First-principles data

When Co4 Ga2 W1 Zr1 [No. 141] is calculated with DFT (r2SCAN), the cell volume (Z = 4) is 421.4 Å³.
When Cu4 Ge4 U3 [No. 71] is calculated with DFT (r2SCAN), the cell volume (22 atoms) is 398.0 Å³.